Within DFT (PBEsol), Ti2NbCu6Al3 (#123) ((001) biaxial strain, ε = -1%) is found to have a strain normal to the (001) plane of 1.302 %.
Within DFT (r2SCAN), Zr2N (#141) ((001) biaxial strain, ε = +4.5%) is found to have a strain normal to the (001) plane of -3.690 %.